* Zr2ON2 (P1), holes: r²SCAN with spin–orbit coupling S (300 K, doping 1e+18 cm⁻³) 610 uV/K, S (300 K, doping 1e+19 cm⁻³) 412 uV/K, S (300 K, doping 1e+20 cm⁻³) 221 uV/K, S (300 K, doping 1e+21 cm⁻³) 59 uV/K
* O4SnSr3 (Amm2, No. 38): r²SCAN+rVV10 hole effective mass m_h* harmonically averaged over directions 0.744 m_0
* CGeTa2 (R3m, No. 160): r²SCAN electric field gradient V_zz at Ge -10.1 ×10²¹ V/m², EFG asymmetry (Ge) 0.00, magnitude of the Ge quadrupole coupling constant 48.1 MHz, highest ν_NQR(Ge) 8.01 MHz, electric field gradient V_zz at C -0.13 ×10²¹ V/m², EFG asymmetry (C) 0.00
* Ga2Ti5(21-3) slab (P21/m, No. 11): GGA-PBEsol work function φ 4.25 eV
* Sc2CF2 (P-3m1), C vacancy: HSE (remark: further charges may be stable) transition level ε(3+/2+) measured from the VBM 0.09 eV, transition level ε(3+/2+) measured down from the CBM 1.76 eV
* Mg2N3V (Cmc21, No. 36), vanadium-on-magnesium antisite defect: r²SCAN with HSE06 band edges (remark: further charges may be stable) emission bandwidth at 300 K for hole capture by a center of charge +1 0.50 eV
* CuPS5Ti (P-1, No. 2): r²SCAN+rVV10 C11 116 GPa, C12 7.5 GPa, C13 12.6 GPa, C22 29.2 GPa, C23 11.2 GPa, C33 53.3 GPa
* Sr2La2MgTi3O12 (P1), holes: r²SCAN with spin–orbit coupling S (300 K, doping 1e+18 cm⁻³) 661 uV/K, S (300 K, doping 1e+19 cm⁻³) 463 uV/K, S (300 K, doping 1e+20 cm⁻³) 268 uV/K, S (300 K, doping 1e+21 cm⁻³) 105 uV/K
* Ag2LaP2Sr (P-3m1, No. 164): GGA-PBEsol cell volume per atom 22.1 Å3/atom
* chromium tetraboride (CrB4) (Immm, No. 71): r²SCAN bare Drude plasma energy 2.53 eV, minimum unscreened plasma energy over polarizations 1.43 eV, solar absorptance α_s (opaque) 53 %, VLT (10 nm film) 24 %, bandwidth of hyperbolic dispersion 0.00 eV, ⟨ε_2^inter⟩ (800–2500 nm) 17
* Na2Si2O5 (P21/c): r²SCAN rms atomic displacement of sodium per Cartesian direction at 298 K 0.112 Å, rms atomic displacement of silicon per Cartesian direction at 298 K 0.076 Å, rms atomic displacement of oxygen per Cartesian direction at 298 K 0.099 Å
* B4Cr2MnMo3 (Amm2, No. 38): r²SCAN log-log slope of magnetic moment versus volume 4.33, modulus of hydrostatic compression 272 GPa
* Al3InN4 (Cm, No. 8), holes: r²SCAN with spin–orbit coupling S (900 K, doping 1e+18 cm⁻³) 760 uV/K, S (900 K, doping 1e+19 cm⁻³) 562 uV/K, S (900 K, doping 1e+20 cm⁻³) 365 uV/K, S (900 K, doping 1e+21 cm⁻³) 178 uV/K
* Fe3S2Se4(100) slab (Pm, No. 6), no spin: r²SCAN (remark: may be polar) surface energy 0.93 J m-2
* silicon(IV) oxide (SiO2) (P212121, No. 19): HLE17 electron effective mass 0.59 m_0 [experiment: SiO2 (amorphous): electron mass 0.5 m_e (film, tunnelling effective mass, thermally grown thin oxide, Fowler-Nordheim tunnelling)]
* Br4Cl2K2Np (C2/m, No. 12): HSE calculated band gap 3.34 eV
* C7H9FO2 (C2/c, No. 15): r²SCAN+rVV10 shifted to the HSE06 gap calculated absorption threshold measured from the band-gap energy 0.00 eV, direct absorption onset at α = 10 μm⁻¹ 3.58 eV, α at 589 nm (direct transitions only) 0.00 per μm, maximum theoretical PV efficiency for a 0.5-micrometer-thick absorber (direct absorption only) 1.0 %
* C18H18O5 (C2, No. 5): r²SCAN+rVV10 shifted to the HSE06 gap direct absorption onset at α = 1 μm⁻¹ 4.01 eV, calculated absorption threshold measured from the band-gap energy 0.22 eV, direct absorption onset at α = 10 μm⁻¹ 4.01 eV, α at 589 nm (direct transitions only) 0.00 per μm, maximum theoretical PV efficiency for a 0.5-micrometer-thick absorber (direct absorption only) 0.0 %
* Pt2NiZn (Cmmm): HSE12s (remark: doubtful: the cell isn't fully relaxed) lowest zone-centre optic mode frequency (negative when imaginary) 65.35 cm-1
* Pa-3 RuSe2(100) on R-3m LaCuO2(01-12): r²SCAN+rVV10 with HSE06 band edges ΔE_v (RuSe2 relative to LaCuO2) 0.32 eV, ΔE_c (RuSe2 relative to LaCuO2) -2.27 eV
* Fe2Ni3Pt3 (Pmmm, No. 47): PBEsol+DMFT largest paramagnetic-state d-shell local moment at long times 2.749 μB, largest instantaneous d-shell magnetic moment 2.922 μB
* BaIn2Sr (P4/mmm, No. 123): r²SCAN 5p-projected electron count per Ba site in the occupied bands 6.0, barycentre of the filled part of the Ba 5p band referenced to the Fermi energy -14.17 eV, 5s-projected electron count per In site in the occupied bands 1.6, barycentre of the filled part of the In 5s band referenced to the Fermi energy -5.07 eV, 5p-projected electron count per In site in the occupied bands 2.6, barycentre of the filled part of the In 5p band referenced to the Fermi energy -1.11 eV
* La2FeCrO6 (P21/c): r²SCAN+U calculated minimum direct energy gap 2.01 eV
* CoGa2Ir2Mn2V (P-4m2, No. 115): r²SCAN (remark: metallic, and in good metals electrons carry most of the heat) B/G ratio 2.14, longitudinal wave speed c_L 5.08 km s⁻¹, transverse sound velocity 2.72 km s⁻¹, Debye velocity 3.04 km s⁻¹, characteristic Debye temperature Θ 381 K, theoretical minimum κ_L 1.0 W m-1 K-1